DFT results

formula	symmetry	functional	electronic part of the relative permittivity (εel)	phonon contribution to the static permittivity	refraction index	optical birefringence	below-gap reflectance	electronic polarizability [Å³ per formula unit]
indium trinitrate (In(NO3)3)	Cc, No. 9	r²SCAN	2.32	2.68	1.52	0.042	0.043	14.3
Nb3Sb2Te5	I-43m, No. 217	r²SCAN	21.6	2.58	4.65	0.000	0.417	50.4